Calculated properties

With PBEsol, we obtain for LiCr2IO6 (space group R3) a volume of the conventional unit cell (hexagonal axes) of 317.8 Å³ and a number of formula units Z of 3.
With PBE+U, we obtain for CsSi3VO9 (space group P-6c2) a unit cell volume of 401.5 Å³ and a number of formula units Z of 2.
With r²SCAN, we obtain for Sr₆PdAu (space group R3̄) a unit-cell volume (hexagonal axes) of 1075 Å³ and a number of atoms in the cell of 24.
With PBEsol, we obtain for In₂AlAsSb₂ (space group P3m1) a unit-cell volume of 183.8 Å³ and a number of formula units Z of 1.
With r²SCAN, we obtain for Mg3Y3AuSi2 (space group P-62m) a unit cell volume of 194.5 Å³, a number of atoms in the cell of 9 and a volume per atom of 21.61 Å³.
With r2SCAN+rVV10, we obtain for Y₃GaTe₂ (space group Immm) a cell volume (12 atoms) of 336.5 Å³ and a volume per atom of 28.04 Å³.
With rigid-ion Morse (force field), we obtain for SrCaAl4O8 (space group F-43m) a cell volume V of 635.2 Å³, a number of formula units Z of 4 and a volume per atom of 11.34 Å³.
With vdW-DF-cx, we obtain for Ga₂SiSe (space group Aem2) a volume of the unit cell of 763.9 Å³ and a number of formula units Z of 8.
With r²SCAN, we obtain for CaAg₂GeS₄ (space group P4̄2m) a cell volume V (8 atoms) of 193.3 Å³ and a volume per atom of 24.16 Å³.
Calculations on SnSb₂Te (space group R3m) with r²SCAN yield a conventional cell volume (hexagonal axes) of 398.3 Å³ and a number of formula units Z of 3.
With MACE-MPA-0 (machine-learned potential), we obtain for Fe₄P (space group Pm3̄m) a cell volume (5 atoms) of 68.26 Å³ and a volume per atom of 13.65 Å³.
Calculations on Y₂MoWO₈ (space group C2) with r²SCAN yield a cell volume of 291.5 Å³ and a number of formula units Z of 2.
With r²SCAN, we obtain for Heusler TiRu₂Al (space group Fm3̄m) a conventional cell volume (16 atoms) of 221.8 Å³.
With vdW-DF-cx, we obtain for nickel(IV) oxide (NiO₂) (space group P6₃mc) (remark: doubtful: it relaxed to a cell whose proportions differ from the given one's by over 8%) a unit cell volume of 57.37 Å³ and a number of atoms in the cell of 6.
Calculations on Hf₃MoN₄ (space group Pmn2₁) with LDA yield a volume of the unit cell of 175.3 Å³ and a number of formula units Z of 2.
Calculations on ordered Ga₀.₅Al₀.₅P (space group P3m1) with PET-OMat-S (machine-learned potential) yield a volume of the unit cell of 83.58 Å³ and a number of atoms in the cell of 4.
With PBE+U, we obtain for EuRuIrP₂ (space group P3₂21) a volume of the conventional unit cell (15 atoms) of 275.9 Å³ and a volume per atom of 18.39 Å³.
Calculations on Zr₂TiMo₉ (space group Immm) with PBEsol yield a volume of the conventional unit cell (24 atoms) of 386.4 Å³.
Calculations on La₄FeSb₂Se₁₀ (space group Pbcm) with LDA yield a volume of the unit cell of 1599 Å³ and a number of formula units Z of 4.
With PBE, we obtain for indium monoantimonide (InSb) a volume of the unit cell of 292.4 Å³, a number of atoms in the cell of 8 and a volume per atom of 36.55 Å³.
Calculations on Ca₁₃Pt₂ (space group P1̄) with r²SCAN yield a conventional cell volume (Z = 1) of 581.4 Å³.
With r²SCAN, we obtain for LaCuTe (space group P-6m2) a unit cell volume of 73.80 Å³ and a number of formula units Z of 1.
With PET-OMat-S (machine-learned potential), we obtain for TaAl2 (space group Pnma) a conventional cell volume of 195.9 Å³ and a number of atoms in the cell of 12.
Calculations on indium(II) sulfide (InS) (space group P6̄m2) with LDA yield a volume of the conventional unit cell (8 atoms) of 199.8 Å³.
With r2SCAN+D3(BJ), we obtain for magnesium telluride (MgTe) (space group R3̄m) a volume of the conventional unit cell (hexagonal axes, Z = 6) of 393.6 Å³.
With PBEsol, we obtain for Ti₄RuAlC₂ (space group P6̄m2) a unit cell volume of 103.4 Å³ and a number of atoms in the cell of 8.
With r2SCAN+rVV10, we obtain for MgAl₂Te₄ (space group I4̄2m) a cell volume V (14 atoms) of 447.2 Å³.
With r²SCAN, we obtain for Tl2Mo9S11 (space group R-3) a unit-cell volume (hexagonal axes) of 2714 Å³ and a number of formula units Z of 6.
Calculations on Mn₁₄FeGa (space group Cmmm) with r²SCAN yield a volume of the unit cell of 456.3 Å³ and a number of formula units Z of 2.
With HSE06, we obtain for TiZrW₂Si₂ (space group I4mm) a cell volume of 196.5 Å³, a number of formula units Z of 2 and a volume per atom of 16.38 Å³.
With r²SCAN, we obtain for Nb₂Si₂BiSb (space group P4mm) a unit-cell volume (6 atoms) of 113.5 Å³.
Calculations on SrRuGa (space group P4/nmm) with PBEsol yield a conventional cell volume (6 atoms) of 138.7 Å³ and a volume per atom of 23.12 Å³.